{"formula": "Ga3In3P2Sb4", "sg": "Cm", "xc": "GGA-PBEsol", "cell volume [Å³]": 680.3, "number of atoms in the cell": 24, "volume per atom [Å³]": 28.34}
{"formula": "InPdCa", "sg": "P-62m", "xc": "r²SCAN", "cell volume (9 atoms) [Å³]": 202.7, "volume per atom [Å³]": 22.52}
{"formula": "Ag3PS4", "sg": "Pmn21", "xc": "r²SCAN", "unit cell volume [Å³]": 343.5, "number of atoms in the cell": 16}
{"formula": "NbSbO4", "sg": "Pnna", "xc": "r²SCAN", "conventional cell volume [Å³]": 331.7, "number of formula units Z": 4}
{"formula": "monoclinic BiBa2SbO6", "xc": "r2SCAN+D3(BJ)-ATM+SOC", "cell volume [Å³]": 312.4, "number of formula units Z": 2}
{"formula": "Mo2Hg2O7", "sg": "P-1", "xc": "r²SCAN", "unit-cell volume [Å³]": 332.4, "number of atoms in the cell": 22}
{"formula": "AlN", "sg": "P-6m2", "xc": "rVV10", "unit cell volume [Å³]": 51.54, "number of atoms in the cell": 4, "volume per atom [Å³]": 12.89}
{"formula": "BiRhI6", "sg": "C2", "xc": "HSE06+D3(BJ)", "volume of the conventional unit cell [Å³]": 574.4, "number of atoms in the cell": 16, "volume per atom [Å³]": 35.90}
{"formula": "Mg3Ga2Br8", "sg": "C2/m", "xc": "r2SCAN+rVV10", "conventional cell volume [Å³]": 762.6, "number of atoms in the cell": 26}
{"formula": "ordered W0.5Mo0.5Si0.5Ge1.5", "sg": "Cm", "xc": "DFT-LDA", "unit cell volume [Å³]": 170.4, "number of atoms in the cell": 12}
{"formula": "AgAcRaTe3", "sg": "Cmcm", "xc": "r2SCAN+rVV10", "volume of the unit cell (24 atoms) [Å³]": 883.4}
{"formula": "beta-Zn2BaP2", "xc": "r²SCAN", "conventional cell volume (Z = 2) [Å³]": 212.7}